Calculated properties

[r2SCAN+rVV10] orthorhombic VOF3 [#36]: electron mass (along c) = 1.6 m_e, electron mass (along b) = 6.2 m_e
[r2SCAN and HSE06] hexagonal Gd3CuSiS7 [#173]: static dielectric constant = 15
[DFT-r2SCAN] cubic CuGa5O8 [#216]: bulk modulus = 188 GPa
[DFT-r2SCAN] tetragonal TbFe2B2 [#139]: net moment without 4f moments = 0.00 μB per formula unit